Calculated properties

| Compound | Space group | Theory | Result |
|---|---|---|---|
| anatase TiO2 | I41/amd | PBE | unit cell volume 140.6 Å³; number of formula units Z 4 |
| Ca3PbS6Sn2 | C2/m | r2SCAN0 | unit cell volume (Z = 2) 580.3 Å³ |
| AlCuMo2N4 | R-3m | r²SCAN | unit cell volume (hexagonal axes, 24 atoms) 240.2 Å³ |
| Ca2Fe3Ge4Ir | P1 | r²SCAN | unit cell volume 173.2 Å³; number of atoms in the cell 10 |
| L12 FeNi3 | Pm-3m | r²SCAN | unit cell volume 43.32 Å³; number of atoms in the cell 4; volume per atom 10.83 Å³ |
| Cu5O4 | P-1 | HSE06 | unit cell volume (Z = 1) 99.63 Å³; volume per atom 11.07 Å³ |
| Ag3CuSe2 | R32 | LDA | unit cell volume (hexagonal axes) 351.2 Å³; number of atoms in the cell 18; volume per atom 19.51 Å³ |
| GeS2Se2Si | C2 | PBEsol | unit cell volume 293.1 Å³; number of formula units Z 2 |
| CaGaOY2 | P4/mmm | SevenNet-0 (machine-learned potential) | unit cell volume (Z = 1) 103.9 Å³; volume per atom 20.78 Å³ |
| HgSe5Sn4 | I4/m | PBEsol | unit cell volume (20 atoms) 511.2 Å³; volume per atom 25.56 Å³ |
| GePbSi14 | P-42m | PET-OMAD-S (machine-learned potential) | unit cell volume 337.9 Å³; number of formula units Z 1; volume per atom 21.12 Å³ |
| cubic perovskite FeLaO3 | - | PBE | unit cell volume (Z = 1) 58.42 Å³; volume per atom 11.68 Å³ |
| AuC2SiTi4 | P-6m2 | PBEsol | unit cell volume (8 atoms) 104.4 Å³ |
| Se4SnZn2 | P-42m | HSE06 | unit cell volume (7 atoms) 181.3 Å³ |
| Ag2PRbSe4 | I222 | r2SCAN+rVV10 | unit cell volume 421.1 Å³; number of atoms in the cell 16 |
| CrKTe3 | Cmcm | r2SCAN+rVV10 | unit cell volume (Z = 4) 620.6 Å³ |
| Sc2Y2GaN5 | R-3m | PBEsol | unit cell volume (hexagonal axes) 361.1 Å³; number of atoms in the cell 30 |
| CsBiHgBr6 | P312 | r2SCAN+rVV10 | unit cell volume 364.1 Å³; number of formula units Z 1 |
| CoNi | R-3m | r2SCAN+rVV10 | unit cell volume (hexagonal axes) 62.90 Å³; number of formula units Z 3 |
| Hf2N4Si | Imma | PBEsol | unit cell volume 319.9 Å³; number of atoms in the cell 28 |
| S2Se12Si7 | Ibam | HSE06 | unit cell volume 2950 Å³; number of atoms in the cell 84 |
| Lu3Ni3Pb2 | Cmcm | r2SCAN+rVV10 | unit cell volume 636.2 Å³; number of formula units Z 4 |
| Fe3MnNi6 | P21/m | PET-OMat-S (machine-learned potential) | unit cell volume 225.6 Å³; number of atoms in the cell 20 |
| CdGeTe4Tl2 | I-42m | MACE-MPA-0 (machine-learned potential) | unit cell volume 543.0 Å³; number of formula units Z 2 |
| NdZnPO | R-3m | r²SCAN | unit cell volume (hexagonal axes, 24 atoms) 426.7 Å³ |
| ordered CdSe0.2Te0.8 | I-4 | LDA | unit cell volume 627.2 Å³; number of atoms in the cell 20 |
| Cu3Sn | P-6m2 | PBEsol | unit cell volume 60.24 Å³; number of formula units Z 1 |
| orthorhombic AlKO2 | - | r²SCAN | unit cell volume 912.0 Å³; number of atoms in the cell 64 |
| C5N4 | R3c | optB88-vdW | unit cell volume (hexagonal axes, 54 atoms) 722.9 Å³ |
| Co2HfSi2 | I4/mmm | WC | unit cell volume (10 atoms) 130.8 Å³ |
| Ta3Te5 | P21/m | r²SCAN | unit cell volume 474.9 Å³; number of atoms in the cell 16; volume per atom 29.68 Å³ |
| GaHfRu2 | Fm-3m | r²SCAN | unit cell volume (16 atoms) 242.4 Å³ |